DFT results

Within r2SCAN+rVV10, C26H26O8 (P-1) is found to have a C44 of 6.3 GPa, a C55 of 5.7 GPa, a C66 of 9.5 GPa, a C14 of 0.0 GPa, a C15 of 1.3 GPa and a C16 of -1.6 GPa.

A neutral Hf vacancy (next to 6 N) in HfNbCN (P3m1) (32-atom cell, from the pure elements) was studied in LAK (remark: doubtful: it includes the strain energy of another functional's geometry), where its E_f equals 2.97 eV.

Within r2SCAN, Ag2 Cl6 Cu1 Zn1 (P1) is found to have a copper site moment of 0.51 Bohr magnetons.

RbNaH2I4 (I222) was studied in r2SCAN (remark: doubtful), where its electron effective mass m* equals 0.34 m_e.

B2 Mg1 Ni2 (I4/mmm) was studied in PBEsol+DMFT, where its largest long-lived d-shell local moment in the paramagnetic state equals 0.052 Bohr magnetons, its largest instantaneous d-shell magnetic moment equals 1.025 Bohr magnetons and its quasiparticle mass enhancement equals 1.163.

Within r2SCAN+rVV10, amorphous HfAlOxNy (Hf:Al = 90:10, O:N = 55:45) (remark: a learned potential made the glass) is found to have a constant-volume specific heat (harmonic approximation, 500 K) of 0.305 J/g·K and a constant-volume specific heat (harmonic approximation, 600 K) of 0.316 J/g·K.

Within r2SCAN+rVV10, Hg and Tl on each other's sites in Tl10Hg3Cl16 (I4/m) (charge: 0) is found to have a formation energy of a close antisite pair of 1.52 eV.

the cubic ZrO₂(111)/rhombohedral NaYS₂(0001) interface was studied in r2SCAN+rVV10 with HSE06 band edges, where its valence band offset (ZrO₂ relative to NaYS₂) equals -3.94 eV and its conduction band offset (ZrO₂ relative to NaYS₂) equals -2.13 eV.

Within r2SCAN+rVV10, Cs1 Mn1 S2 (C2/c) is found to have a Mn NQCC (absolute value) of 2.57 MHz, a highest zero-field quadrupole resonance frequency of the Mn nuclei of 0.751 MHz, a sulfur electric field gradient (Vzz) of -6.34 ×10²¹ V/m², a η of the EFG at S of 0.25, a S NQCC (absolute value) of 10.6 MHz and a highest zero-field quadrupole resonance frequency of the S nuclei of 5.38 MHz.

Electron transport in Pb1 Yb1 Zn1 (P6₃mc) was studied in r2SCAN + SOC (remark: The undoped crystal's own electrons and holes change the coefficient by 10 μV/K or more up to 10²¹ per cm³ at 300 K, up to 10²¹ at 600 K and up to 10²¹ at 900 K, and the second set's often at heavier doping and lower temperature too. Those values hang on the overlap, and on giving electrons and holes the same relaxation time. r2SCAN can close a real gap), where its maximum S²σ/τ at 300 K equals 25 ×10¹⁰ W/(m K² s), its maximum S²σ/τ at 600 K equals 58 ×10¹⁰ W/(m K² s) and its maximum S²σ/τ at 900 K equals 79 ×10¹⁰ W/(m K² s).

the Ga₀.₆₈₇₅In₀.₃₁₂₅P–Al₀.₄₃₇₅In₀.₅₆₂₅P heterointerface on a (001) GaAs substrate was studied in HSE06 + SOC, where its conduction band offset (Al0.4375In0.5625P relative to Ga0.6875In0.3125P) equals -0.024 eV, its valence band offset (Ga0.6875In0.3125P relative to Al0.4375In0.5625P) equals 0.267 eV, its calculated bandgap of Ga0.6875In0.3125P equals 1.960 eV and its calculated bandgap of Al0.4375In0.5625P equals 2.203 eV.

Within r2SCAN+U, NaTl2V3F12 (R-3m) is found to have a V/N of 15.6 Å^3/atom.

Fe2 Pd9 Ti1 (P4/mmm) was studied in r2SCAN, where its titanium electric field gradient (Vzz) equals -0.29 ×10²¹ V/m², its η of the EFG at Ti equals 0.00, its Ti NQCC (absolute value) equals 1.76 MHz, its highest zero-field quadrupole resonance frequency of the Ti nuclei equals 0.376 MHz, its iron electric field gradient (Vzz) equals 0.44 ×10²¹ V/m² and its η of the EFG at Fe equals 0.00.

The neutral selenium vacancy (VSe) (site 2 of 6) in Nb1 Se3 Te1 W1 (P3m1) (48-atom cell, from the pure elements) was studied in rev-vdW-DF2 (remark: doubtful: it includes the strain energy of another functional's geometry), where its E_f equals 3.74 eV.

CsKAu4P2 (I-4m2) was studied in r2SCAN+rVV10 shifted to the HSE06 gap, where its ordinary-ray index of refraction at a wavelength of 589 nm equals 2.41 and its nc(589 nm) equals 4.95.

Within r2SCAN+U, F6 In1 O2 W2 (Cm) is found to have a calculated band-gap energy (incl. SOC) of 0.00 eV.

Ag2 Cl8 Rh1 Tl1 (P2/m) was studied in r2SCAN+rVV10, where its energy separation between the two highest valence bands equals 0.52 eV.

Within r2SCAN+rVV10, C₇H₆Cl₂N₄ (P2₁/c) is found to have an E above hull of 360 meV per atom, a cohesive energy per atom of 4.72 eV/atom and a density of 1.66 g/cc.

Within r2SCAN, Pt1 Rh1 Sc1 Sn1 (I-4m2) is found to have a density of states at the Fermi energy including spin-orbit interaction of 0.25 per eV per atom.

Within r2SCAN, Ga7 Pd1 Sr2 (P-4m2) is found to have a lightness (L*) of 82, an a* value of -3, a CIELAB b* of 1 and a chroma (C*ab) of 3.

Within r2SCAN, Mg1 O4 S1 (I-4) (+0.5% uniaxial strain along [001]) is found to have a lowest ω_opt(Γ) (< 0 if imaginary) of 89.22 cm⁻¹.

Within vdW-DF, Lu2 S1 Se3 Tl2 (P3m1) (remark: doubtful: it includes the strain energy of another functional's geometry) is found to have a ΔHf of -1.48 eV/atom.

Within PBEsol, hexagonal MoSi₂ (+3.6% shear strain between [1-100] and [0001]) is found to have an energy difference ΔE with respect to the unstrained lattice of 7.953 meV per atom and a stress in shear of 5.321 GPa.

crystalline Mo3TiC4 on amorphous Al2O3 was studied in r2SCAN (remark: a learned potential made the glass; this method failed its lab check), where its effective work function equals 4.259 eV.